Computed values

According to DFT-r2SCAN, Nb12CrGa5C6 [P-62m] has a magnetic moment of 0.00 Bohr magnetons per atom.
At the DFT-PBEsol level, CaN4 [Pnma] shows a magnetic moment of 0.00 Bohr magnetons per atom.